Formula, Symmetry, System, Theory, Remark, Result
ordered Hf2Se2.5S0.5, C2/m, -, DFT (r2SCAN), -, absorption of a small sphere in water (400 to 700 nm) 17 μm²/μm³; absorption of a small sphere in water (700 to 1350 nm) 4.3 μm²/μm³
C14H14MnN4O4, Iba2, -, hybrid DFT (HSE06), -, calculated band gap 3.57 eV
defect stannite ZnIn2Se4, -, -, r2SCAN+rVV10, -, elastic constant (C11) 54.5 GPa; elastic constant (C12) 32.6 GPa; elastic constant (C13) 31.0 GPa; elastic constant (C33) 54.6 GPa; elastic constant (C44) 28.8 GPa; elastic constant (C66) 31.4 GPa
MoAl5, P6322, free holes, HSE06+SOC, -, Seebeck coefficient at 300 K (doping 1e+18 per cm³) 3 μV/K; Seebeck coefficient at 300 K (doping 1e+19 per cm³) 3 μV/K; Seebeck coefficient at 300 K (doping 1e+21 per cm³) 2 μV/K
PbNi2F6, P-31m, -, SevenNet-l3i5 (machine-learned potential), -, volume 14.7 Å³ per atom
FeRuO4, P21/c, "(11-1) surface, ending in O over FeRuO2", DFT (r2SCAN), -, work function 6.42 eV
MgP4, P21/c, "interstitial H atom, in the growth environment that most promotes this defect", r2SCAN with HSE06 band edges, further charges may be stable, formation energy with Fermi level in mid gap 1.29 eV
ordered PtGe0.5Si0.5, Fm-3m, -, MS2, -, energy of formation -0.12 eV per atom
Sr3SnAs4, Pnma, "Te on the As site, 4c site (0.02, 0.25, 0.39)", r2SCAN+rVV10 with HSE06 band edges, further charges may be stable, unpaired electrons (charge +1) 0.00; unpaired electrons (charge 0) 1
Co2MoGa, P4/mmm, -, DFT (r2SCAN), -, permittivity at 633 nm (ε1) 4.9; permittivity at 633 nm (ε2) 21
BaPtO3, C2/m, -, DFT (r2SCAN), -, nearest neighbours (Pt–O) 2.03 Å; nearest neighbours (Ba–O) 2.75 Å
Sr2Ca2Pd3, C2/m, -, DFT (r2SCAN), -, energy of formation -0.54 eV per atom
Sr2Ca2Mg2P2BiSb, Cm, -, DFT (r2SCAN), -, volume 29.0 Å³ per atom
CaFeBiHfO6, R3, -, MACE-MPA-0 (machine-learned potential), not the ground state, shear modulus (Hill average) 46.51 GPa; Young's modulus (Hill average) 125.0 GPa; elastic constant C11 223.6 GPa; elastic constant C12 120.9 GPa; elastic constant C13 93.20 GPa; elastic constant C33 161.3 GPa
melt-quenched amorphous 33.1Al2O3-17.3Y2O3-28.6HfO2-21.1TiO2 (mol%), -, -, r2SCAN+rVV10, a learned potential made the glass, electronic dielectric constant 3.70; static dielectric constant 14.5
Pbca HfO2(011) on R-3 CaPtF6(01-12), -, -, r2SCAN+rVV10, -, work of separation 0.963 J/m²; shortest distance across 2.17 Å; interface dipole -0.614 eV
Ba2CaBiO6, R-3, -, DFT (r2SCAN), -, nearest neighbours (Bi–O) 2.09 Å; nearest neighbours (Ca–O) 2.28 Å; nearest neighbours (Ba–O) 2.76 Å
AuI, Cmme, -, HSE06+D3(BJ), -, lowest optical phonon at the zone centre (negative if imaginary) 35.75 cm⁻¹
NaScCl4, Pbcn, for T = 300 K, r2SCAN+rVV10, -, lattice thermal conductivity within one 100 nm grain (a) 0.73 W/(m K); lattice thermal conductivity within one 100 nm grain (b) 0.71 W/(m K); lattice thermal conductivity within one 100 nm grain (c) 1.1 W/(m K)
Ti4NiAg, P4/mmm, -, hybrid DFT (HSE06), without LO-TO splitting, top optical phonon 326 cm⁻¹
SrCuBiS3, Cmcm, -, DFT (r2SCAN), doubtful, mean electron mass 0.41 electron masses
Ag3PSe4, P-43n, -, DFT (r2SCAN), -, strongest infrared line 385 cm-1; strongest infrared line's intensity 848 km/mol; total infrared intensity 1173 km/mol; highest polar longitudinal frequency 397 cm-1
SrBe3O4, P-62c, "Cl on the O site, 2d site at (2/3, 1/3, 0.25), at the chemical potential limit minimizing the defect formation energy", r2SCAN with HSE06 band edges, -, formation energy with Fermi level at valence band top (charge +1) -1.61 eV
Ba6Pt2Zn, P-31m, -, DFT (r2SCAN), -, net moment 0.01 μB per atom